| Compound | Space group | Theory | Result |
|---|---|---|---|
| CuPdSrP2 | I-4m2 | DFT-r2SCAN | average QTAIM charge of Sr 1.39 e; average QTAIM charge of Pd -0.30 e; average QTAIM charge of Cu 0.24 e; average QTAIM charge of P -0.66 e |
| InCo2Gd | Pmma | DFT-r2SCAN | average QTAIM charge of Gd 1.38 e; average QTAIM charge of Co -0.39 e; average QTAIM charge of In -0.61 e |
| ordered LaZn2Ga0.5Al1.5 | P-4m2 | DFT-r2SCAN | average QTAIM charge of La 1.41 e; average QTAIM charge of Zn -1.08 e; average QTAIM charge of Ga -0.42 e; average QTAIM charge of Al 0.63 e |
| Ir3W2B5 | Imm2 | DFT-r2SCAN | average QTAIM charge of W 1.25 e; average QTAIM charge of Ir -0.52 e; average QTAIM charge of B -0.19 e |